| Crystal | Space group | Case | Theory | Remark | Result |
|---|---|---|---|---|---|
| La3CuO2S3 | Pnma | S on O's site, site 4c at 0.23 0.25 0.99 | r²SCAN with HSE06 band edges | - | (+/0) donor level above the valence band 0.03 eV; (+/0) donor level below the conduction band 1.80 eV |
| RbLaO2 | P63/mmc, #194 | - | DFT (r2SCAN) | - | hull distance 0.0 meV atom⁻¹; cohesive energy 5.42 eV per atom; volumetric mass density 5.39 g/cm^3 |
| C15H14N2OSe | P-1, #2 | - | r²SCAN+rVV10 shifted to the HSE06 gap | - | calculated onset–gap separation (E_onset − E_gap) 0.08 eV; absorption threshold for vertical transitions at α = 10 μm⁻¹ 2.66 eV; direct absorption coefficient at 589 nm 0.00 per μm; ideal solar conversion efficiency of a 0.5 micron thick PV cell without phonon-assisted absorption 9.2 % |
| Pd3Se2(100) surface | Cmcm, #63 | 3.6 Å film | r²SCAN+SOC | doubtful: it includes the strain energy of another functional's geometry | surface energy 0.28 J/m^2 |